Simulation summary

Within r2SCAN+rVV10, Ca4Sb2Te (I-42d) (at 600 K) is found to have a cubic forces at classical thermal displacements percent of harmonic of 26, a four phonon percent of heat carrying phonons scattering of 10 and a tunnelling percent of conductivity of 25.

Within r²SCAN, BeZn3O4 (#31) (remark: signs depend on the cell's orientation) is found to have a Pockels coefficient (r33) of -2.31 pm/V, a Pockels coefficient (r13) of 1.40 pm/V, a Pockels coefficient (r23) of 1.29 pm/V, a Pockels coefficient (r42) of 1.12 pm/V and a Pockels coefficient (r51) of 1.07 pm/V.

VNiZnO4 (#20) was studied in r2SCAN+U, where its elastic constant (C11) equals 242 GPa, its elastic constant (C12) equals 157 GPa, its elastic constant (C13) equals 158 GPa, its elastic constant (C22) equals 253 GPa, its elastic constant (C23) equals 147 GPa and its elastic constant (C33) equals 247 GPa.

Within r2SCAN+rVV10, Pd(111) on HfO2(−111) (baddeleyite structure) is found to have a spacing of 1.65 Å.

FeDyO3 (#62) was studied in r2SCAN+U and HSE06, where its electronic permittivity equals 4.98, its ionic permittivity equals 18.5, its refractive index equals 2.23, its birefringence equals 0.052, its reflectance below the gap equals 0.145 and its electronic polarisability equals 7.66 Å³ per formula unit. Experimentally, it has a size of the birefringence of 0.034 (orthorhombic perovskite, at 633 nm).

The (100) face of Os4CeB4 (#86) (terminated by B over B and Os) was studied in r²SCAN, where its outer atoms move out from slab middle (B) equals -0.30 Å.

Within PBEsol+DMFT at 600 K with a fixed double counting, paramagnetic, VNbSe6 (#6) (double counting: fixed, bands: pbesol, kelvin: 600) is found to have a paramagnet's gap by DMFT of 0.0 eV, a mass enhancement by DMFT of 3.83, an electronic heat capacity coefficient γ by DMFT, per formula unit of 63.7 mJ/(mol K²), a paramagnet's largest lasting local moment along one axis by DMFT of 1.33 μB and a largest instantaneous local moment along one axis by DMFT of 2.09 μB.

Within r2SCAN+SOC, SrBaP2O7 (#62) is found to have a valence spin splitting of 0.00 meV, a valence spin splitting coefficient α of 0.00 eV Å, a conduction spin splitting of 0.00 meV and a conduction spin splitting coefficient α of 0.00 eV Å.